Computed values

According to GGA-PBEsol, ScCu2In (Fm-3m, no. 225) (on the lattice of TiCu2In) has a mean density of states in a window of roughly ±0.2 eV centred on E_F of 0.341 states/eV per atom, a mean carrier speed at the Fermi energy of 6.059 10⁵ m/s, a Voigt–Reuss–Hill shear modulus of 65.41 GPa, a Hill-averaged Young's modulus of 171.8 GPa, a C11 of 198.2 GPa and a C12 of 131.4 GPa.